Simulation summary

According to r²SCAN, tetragonal silver bismuth fluoride AgBiF4 (space group P4/mmm, No. 123) has a S_vib at 50 K of 25.8 J/(mol K), a S_vib at 100 K of 72.0 J/(mol K), a S_vib at 200 K of 148.2 J/(mol K), a S_vib at 298 K of 201.6 J/(mol K), a S_vib at 600 K of 301.8 J/(mol K) and a S_vib at 1000 K of 377.4 J/(mol K). At the r²SCAN level, Cu10ZnAl6 (space group P-31m) shows a hull distance of 73 meV per atom, an E_coh of 3.79 eV per atom, a D(EF) of 0.19 per eV per atom, a bare Sommerfeld coefficient of 7.5 mJ/(mol K²) and a density of 6.50 g/cm3. At the r²SCAN level, monoclinic ZrCuZn3 intermetallic (space group P21/m, No. 11) shows a hull distance of 68 meV per atom, an E_coh of 3.01 eV per atom, a D(EF) of 0.40 per eV per atom, a bare Sommerfeld coefficient of 4.75 mJ/(mol K²) and a density of 7.69 g/cm3. At the harmonic phonons (r2SCAN+U, with PBEsol+U's Born charges) level, orthorhombic lithium chromium oxide Li2CrO3 (space group Fddd, No. 70) shows a vibrational entropy at 298 K (r2SCAN+U) of 85.2 J/(mol K), a harmonic isochoric heat capacity at 298 K from r2SCAN with a Hubbard U correction of 108.6 J/(mol K), a lowest vibrational frequency among modes that double the unit cell (r2SCAN with Hubbard U, negative for an unstable mode) of 70 cm⁻¹, a ratio of upper to lower edge of the lowest phonon band gap (r2SCAN+U, 1 if no gap) of 1, a highest Γ-point phonon frequency without LO-TO splitting (r2SCAN+U) of 728 cm⁻¹ and a r2SCAN+U most negative phonon frequency (0 if no imaginary modes) of 0 cm⁻¹. According to PBEsol+DMFT, PtNi6 (space group R-3) has an electronic specific heat coefficient of 118.65 mJ/(mol K²). At the r²SCAN level, Ta6RhPd (space group Pm-3) shows a hull distance of 21 meV per atom, an E_coh of 7.42 eV per atom, a D(EF) of 0.63 per eV per atom, a bare Sommerfeld coefficient of 11.92 mJ/(mol K²), a density of 15.75 g/cm3 and a formation energy per atom including spin-orbit coupling of -0.263 eV per atom. At the GGA-PBEsol level, tetragonal SrCuO2 shows a softest optical mode frequency at q = 0 (negative if unstable) of 147.1 cm⁻¹, a mean linear thermal expansivity at 300 K of 13.22 ppm/°C, a macroscopic Grüneisen parameter at 300 K of 1.663, a Cp at 300 K of 89.04 J/(mol K) and an entropy (298.15 K) of 98.32 J/(mol K). At the r²SCAN level, hexagonal Y3Mg3Rh2Al intermetallic (space group P-62m, No. 189) shows a hull distance of 93 meV per atom, an E_coh of 4.03 eV per atom, a D(EF) of 0.60 per eV per atom, a bare Sommerfeld coefficient of 12.69 mJ/(mol K²) and a density of 4.90 g/cm3. At the r²SCAN level, Sr5Au2Ge2 (space group Cmce) shows a hull distance of 59 meV per atom, an E_coh of 3.30 eV per atom, a D(EF) of 0.64 per eV per atom, a bare Sommerfeld coefficient of 13.68 mJ/(mol K²), a density of 5.79 g/cm3 and a formation energy per atom including spin-orbit coupling of -0.682 eV per atom. At the r²SCAN level, La2Ni3Si2 (space group P21/c) shows a hull distance of 0.0 meV per atom, an E_coh of 5.16 eV per atom, a D(EF) of 0.55 per eV per atom, a bare Sommerfeld coefficient of 9.10 mJ/(mol K²) and a density of 6.52 g/cm3. At the PBEsol+DMFT level, NbPt (space group Pmma) (+4.5% shear strain between [001] and [100]) shows an electronic specific heat coefficient of 4.250 mJ/(mol K²). At the r²SCAN level, Mg3HgO4 (space group Cmmm) shows a S_vib at 50 K of 10.4 J/(mol K), a S_vib at 100 K of 39.2 J/(mol K), a S_vib at 200 K of 108.0 J/(mol K), a S_vib at 298 K of 168.0 J/(mol K), a S_vib at 600 K of 292.8 J/(mol K) and a S_vib at 1000 K of 391.2 J/(mol K). According to PBEsol+DMFT, orthorhombic TiPdIn intermetallic (space group Cmcm, No. 63) has an electronic specific heat coefficient of 11.772 mJ/(mol K²). At the r²SCAN level, orthorhombic NbVCo intermetallic (space group Amm2, No. 38) shows a hull distance of 21 meV per atom, an E_coh of 5.39 eV per atom, a D(EF) of 0.86 per eV per atom, a bare Sommerfeld coefficient of 6.06 mJ/(mol K²) and a density of 8.06 g/cm3. At the r2SCAN+rVV10 level, orthorhombic cesium palladium arsenide Cs2PdAs (space group Cmcm, No. 63) shows a hull distance of 0.0 meV per atom, an E_coh of 2.74 eV per atom, a D(EF) of 0.33 per eV per atom, a bare Sommerfeld coefficient of 3.12 mJ/(mol K²) and a density of 5.58 g/cm3. At the r2SCAN+rVV10 level, monoclinic Ga2Te2S (space group Cc, No. 9) shows a S_vib at 50 K of 30.0 J/(mol K), a S_vib at 100 K of 76.0 J/(mol K), a S_vib at 200 K of 144.0 J/(mol K), a S_vib at 298 K of 189.5 J/(mol K), a S_vib at 600 K of 273.5 J/(mol K) and a S_vib at 1000 K of 336.5 J/(mol K). According to r²SCAN, cubic palladium tin antimonide PdSnSb (space group F-43m, No. 216) has a hull distance of 82 meV per atom, an E_coh of 3.57 eV per atom, a D(EF) of 0.56 per eV per atom, a bare Sommerfeld coefficient of 3.96 mJ/(mol K²), a density of 8.20 g/cm3 and a formation energy per atom including spin-orbit coupling of -0.258 eV per atom. According to r²SCAN, Y2InGa9 (space group P4/mmm) has a hull distance of 129 meV per atom, an E_coh of 3.28 eV per atom, a D(EF) of 0.43 per eV per atom, a bare Sommerfeld coefficient of 12.1 mJ/(mol K²) and a density of 6.51 g/cm3. At the r²SCAN level, tetragonal FePt2 intermetallic (space group I4/mmm, No. 139) shows a hull distance of 4 meV per atom, an E_coh of 5.65 eV per atom, a D(EF) of 0.57 per eV per atom, a bare Sommerfeld coefficient of 4.02 mJ/(mol K²), a density of 17.18 g/cm3 and a formation energy per atom including spin-orbit coupling of -0.286 eV per atom. At the PBEsol+DMFT level, monoclinic Ti4Co2AgIn4 intermetallic (space group P2/m, No. 10) shows an electronic specific heat coefficient of 22.35 mJ/(mol K²). According to PET-MAD, harmonic, on a structure that the potential relaxed and DFT didn't, orthorhombic AlSnAsO4 (space group Pmc21, No. 26) has an edge ratio ν_high/ν_low of the lowest-lying vibrational band gap predicted by an ML potential (1 for a gapless spectrum) of 1, a ZPE (MLIP) of 68.1 meV per atom and a vibrational entropy at 298 K from a machine-learning potential of 135.8 J/(mol K). At the r²SCAN level, Mg3Pd5 (space group Cmmm) shows a hull distance of 0.0 meV per atom, an E_coh of 3.83 eV per atom, a D(EF) of 0.29 per eV per atom, a bare Sommerfeld coefficient of 5.44 mJ/(mol K²) and a density of 8.16 g/cm3. According to PBEsol+DMFT, tetragonal TiNi2Al3 intermetallic (space group P4/mmm, No. 123) has an electronic specific heat coefficient of 9.414 mJ/(mol K²). According to harmonic phonons in HSE06 (with PBEsol+U's Born charges), popovite (Cu5O2(AsO4)2) has a S_vib (298 K, HSE06) of 352 J/(mol K), a HSE06 harmonic constant-volume heat capacity CV at 298 K of 316 J/(mol K), a HSE06 ratio of the top to the bottom of the first phonon gap (1 if gapless) of 1.02, a HSE06 highest zone-center phonon frequency without the non-analytical correction of 870 cm⁻¹, a wavenumber of the largest imaginary mode at the HSE06 level (written as negative, 0 if absent) of 0 cm⁻¹ and a lowest ω_opt(Γ) from HSE06 (< 0 if imaginary) of 66 cm⁻¹. At the PBEsol+DMFT level, tetragonal strontium rhodium iridium germanide SrRhIrGe2 (space group I-4m2, No. 119) (+1.5% equibiaxial strain in (110), other strain components zero) shows an electronic specific heat coefficient of 3.155 mJ/(mol K²). According to r²SCAN, Li3Cu4Ga2 (space group P-3m1) has a hull distance of 24 meV per atom, an E_coh of 3.07 eV per atom, a D(EF) of 0.28 per eV per atom, a bare Sommerfeld coefficient of 5.94 mJ/(mol K²) and a density of 6.09 g/cm3. At the r²SCAN level, monoclinic Ba2MgAl2 intermetallic (space group C2/m, No. 12) shows a hull distance of 67 meV per atom, an E_coh of 2.76 eV per atom, a D(EF) of 0.69 per eV per atom, a bare Sommerfeld coefficient of 8.10 mJ/(mol K²) and a density of 3.46 g/cm3. According to r²SCAN, hexagonal ordered Sc2In0.5Ga0.5N (space group P-6m2, No. 187) has a hull distance of 77 meV per atom, an E_coh of 5.20 eV per atom, a D(EF) of 0.51 per eV per atom, a bare Sommerfeld coefficient of 4.80 mJ/(mol K²) and a density of 4.96 g/cm3. At the r²SCAN level, tetragonal NbO(AsO4) (space group P4/n, No. 85) shows a S_vib at 50 K of 7.0 J/(mol K), a S_vib at 100 K of 28.7 J/(mol K), a S_vib at 200 K of 80.5 J/(mol K), a S_vib at 298 K of 125.3 J/(mol K), a S_vib at 600 K of 224.7 J/(mol K) and a S_vib at 1000 K of 308.0 J/(mol K). According to r²SCAN, monoclinic vanadium selenide V2Se3 (space group C2/c, No. 15) has a hull distance of 23 meV per atom, an E_coh of 4.37 eV per atom, a D(EF) of 0.25 per eV per atom, a bare Sommerfeld coefficient of 2.95 mJ/(mol K²) and a density of 5.52 g/cm3. At the r²SCAN level, cubic HfCrZn4 intermetallic (space group F-43m, No. 216) shows a hull distance of 70 meV per atom, an E_coh of 2.75 eV per atom, a D(EF) of 0.64 per eV per atom, a bare Sommerfeld coefficient of 9.06 mJ/(mol K²), a density of 9.14 g/cm3 and a formation energy per atom including spin-orbit coupling of -0.131 eV per atom. According to PBEsol+DMFT, orthorhombic TiW2CN2 (space group Amm2, No. 38) has an electronic specific heat coefficient of 0.588 mJ/(mol K²).